DFT results

V2SmK2RbO8 (space group P-3m1, #164)
functional: r2SCAN+rVV10
remark: 4f moments left out
net magnetic moment: 0.00 μB per formula unit

tin disulfide (space group I-42d, #122)
functional: r2SCAN
magnetic moment per formula unit: 0.00 μB